Calculated properties

## GeAs (space group R3m)
AFQMC on cohesion (against r2SCAN) results
AFQMC correction to the cohesive energy: 0.10 eV per atom